r2SCAN+rVV10 run on Al2GeTe (I-42d, No. 122), at 300 K finished: 100 × F_cubic/F_harmonic at classical thermal displacements = 18, percent of heat-carrying phonon scattering due to four-phonon processes = 10, percentage of lattice thermal conductivity from wave-like tunnelling = 1
SevenNet-l3i5 (machine-learned potential) run on MnPtNi4 (Cmmm, No. 65), +1.5% uniaxial strain along [100], other dimensions held finished: frequency of the lowest Γ-point optical mode (negative values denote imaginary frequencies) = 115.6 cm^-1
r2SCAN with HSE06's shift run on a-(HfO2)0.701(Y2O3)0.13(ZrO2)0.169 (remark: a learned potential made the glass) finished: calculated E_Tauc = 5.429 eV, refractive index at 633 nm = 2.072
r2SCAN+rVV10 run on ordered W0.5Mo0.5Te1.5Se0.5 (P3m1, No. 156) finished: rms thermal displacement of Se atoms parallel to c at 298 K = 0.075 Å, rms thermal displacement of Se atoms normal to the c axis at 298 K = 0.081 Å